orthorhombic copper germanium sulfide in Imm2, orthorhombic (-0.75% axial strain in the [010] direction) was studied in r2SCAN, where its cell volume per atom equals 18.2 Å³/atom.
Within r²SCAN+U, Na2NpF8 in I4/mmm is found to have an average Bader volume per Na atom of 8.2 Å3, an average Bader volume per Np atom of 13.1 Å3 and an average Bader volume per F atom of 15.1 Å3.
tetragonal W-Co compound WCo3 in I4/mmm, tetragonal was studied in r2SCAN, where its density of states at the Fermi energy equals 0.53 per eV per atom.
orthorhombic TiSSe in I2_12_12_1, orthorhombic (-1% axial strain in the [010] direction) was studied in PBEsol, where its cell volume per atom equals 25.3 Å³/atom.
Within r2SCAN, tetragonal Nb-V-W compound Nb4VW5 in P4/mmm, tetragonal is found to have a niobium 4d occupation number per atom of 4.3, an occupied Nb 4d band center relative to the Fermi level of -2.16 eV, a vanadium 3d occupation number per atom of 3.9, an occupied V 3d band center relative to the Fermi level of -1.51 eV, a tungsten 5d occupation number per atom of 5.0 and an occupied W 5d band center relative to the Fermi level of -2.03 eV.
NaNbF6 in R-3 was studied in r2SCAN, where its CBM effective mass equals 30.00 m0.
cubic Rb2SrMnF6 (rubidium strontium manganese fluoride) in Fm-3m, cubic was studied in r²SCAN+U, where its magnetic moment per atom equals 0.50 μB/atom.
Within r²SCAN+U, rhombohedral K3Cr(OH)6 in R-3c, rhombohedral is found to have a largest magnetic moment from the spin density integrated over an atomic sphere of 2.49 μB, an average spin splitting in the highest 1 eV of occupied states of 0.000 eV, a mean spin splitting ⟨ΔE_s⟩ of the empty bands (lowest 1 eV) of 0.011 eV and an energy of the most stable non-altermagnetic spin configuration with respect to the most stable altermagnetic one of 0.0 meV per magnetic atom.